First-principles data

Interstitial Ta in TlTaS3 [Pnma] was studied in r2SCAN with HSE06 band edges (remark: further charges may be stable), where its (+2/+1) double donor level below the conduction band equals 0.02 eV and its (+1/0) donor level below the conduction band equals 0.00 eV.